Simulation summary

Mg3Hf2ZrPd6 (Immm) by HISS => average DOS within approximately ±0.4 eV of the Fermi level 0.465 states/eV per atom
Ag3BiS3 (R3c) by HSE06 => calculated Eg 1.6 eV
Sr6N3H2Cl (P-3m1) by r2SCAN shifted to the HSE06 gap => ordinary refractive index at 589 nm 2.28, n (E ∥ c, λ = 589 nm) 2.34
platinum pentafluoride (C2/c) by r2SCAN+rVV10 => calculated minimum direct energy gap 0.57 eV, calculated Eg^SOC 0.48 eV
Ba2P7Br (P21/m), holes by HSE06 with spin–orbit coupling => thermopower at 600 K for a doping level of 1e+18 cm⁻³ 639 μV K⁻¹, thermopower at 600 K for a doping level of 1e+19 cm⁻³ 441 μV K⁻¹, thermopower at 600 K for a doping level of 1e+20 cm⁻³ 248 μV K⁻¹, thermopower at 600 K for a doping level of 1e+21 cm⁻³ 77 μV K⁻¹
YCoGe (P4/nmm) by HSE12s => average DOS within approximately ±0.4 eV of the Fermi level 0.280 states/eV per atom
Pb5SnCl12 (C2/m) by r2SCAN+rVV10 => main component Vzz of the EFG tensor at Sn 5.30 ×10²¹ V/m², asymmetry parameter η of the Sn EFG tensor 0.01
BaAu11 (I41/amd) by r2SCAN => average QTAIM charge of Ba 1.45 e, average QTAIM charge of Au -0.13 e
BiCu3O2(SeO3)2I (Pmmn), at T = 300 K by r2SCAN+rVV10 => phonon frequency below which 50% of the heat is carried 39 cm-1, phonon frequency below which 90% of the heat is carried 207 cm-1
MgZn3SSe3 (Cm) by HSE06 => lowest optical-branch frequency at the BZ center (negative for an imaginary mode) 59.00 cm-1
CrMnGaC (P-3m1) by r2SCAN (remark: metallic, and in good metals electrons carry most of the heat) => Pugh ratio (K/G) 1.38, longitudinal sound velocity vL 6.63 km s⁻¹, transverse speed of sound 4.02 km s⁻¹, Debye velocity 4.45 km s⁻¹, T_Debye 590 K, minimal lattice thermal conductivity (k_min) 1.6 W m-1 K-1
α-barium pentafluoroaluminate by r2SCAN => density ρ 4.59 g/cm^3, energy above the convex hull of competing phases -6 meV atom⁻¹, E_coh 5.50 eV atom⁻¹ [experiment: density 4.53 g/cm³ (α, orthorhombic, powder)]
Ag3Zn7Al (P3m1) by r2SCAN => C_abs/V of a small sphere in water (400–700 nm) 6.9 μm²/μm³, C_abs/V of a small sphere in water (700–1350 nm) 2.4 μm²/μm³
CdTiO3 (Pnma) by r2SCAN => bulk modulus K 211 GPa [experiment: bulk modulus 212 GPa (perovskite, adiabatic aggregate value)]
Li5ThO5 (C2/m) by r2SCAN => spin contribution to the total magnetic moment with SOC 0.72 μB per formula unit
beryllium hypophosphite (P41212), H vacancy, 8b site (0.01, 0.16, 0.19) by r2SCAN+rVV10 with HSE06 band edges => zero-phonon line (ZPL) for electron capture at q = 0 3.80 eV, relaxation energy for electron capture in charge state 0 1.77 eV, average vibrational quantum for electron capture by a centre of charge 0 86 meV, classical electron capture barrier ΔEb (initial charge 0) 0.59 eV, emission peak energy for radiative electron capture in charge state 0 2.04 eV, full width at half maximum of the emission band at 300 K for electron capture at charge 0 0.95 eV